Q: What does PBEsol give for BaMgO4 (C2)?
A: The cell volume (12 atoms) is 159.6 Å³.

Q: What does LDA give for In1 Li3 (P4/mmm)?
A: The cell volume is 68.28 Å³, the number of formula units Z is 1 and the volume per atom is 17.07 Å³.

Q: What does AM05 give for La1 N2 Y1 (P4/mmm)?
A: The cell volume V is 65.96 Å³, the number of atoms in the cell is 4 and the volume per atom is 16.49 Å³.

Q: What does LDA give for As1 P1 S4 (I-4)?
A: The unit-cell volume is 265.1 Å³ and the number of formula units Z is 2.